{"compound": "Ag7Pb3", "space_group": "C2/m, no. 12", "method": "EAM (force field)", "volume of the conventional unit cell [Å³]": 419.0, "number of atoms in the cell": 20, "volume per atom [Å³]": 20.95}
{"compound": "Nb2MoS5Se", "space_group": "Cm, no. 8", "method": "r²SCAN+D3(BJ)", "volume of the conventional unit cell [Å³]": 346.8, "number of formula units Z": 2, "volume per atom [Å³]": 19.26}
{"compound": "La2Co2GeSi", "space_group": "P4mm, no. 99", "method": "r²SCAN", "volume of the conventional unit cell [Å³]": 122.8, "number of formula units Z": 1}
{"compound": "La2Fe2Al2C", "space_group": "C2/m", "method": "GGA-PBEsol", "volume of the conventional unit cell (Z = 2) [Å³]": 253.6}